Formula, Space group, Method, Remark, Highest phonon wavenumber at q = 0 (without LO–TO splitting) [cm⁻¹]
orthorhombic N4 Sn1 Ti1 V1, No. 36, GFN1-xTB (tight binding), doubtful: it relaxed to a cell whose proportions differ from the given one's by over 8%; without LO-TO splitting, 751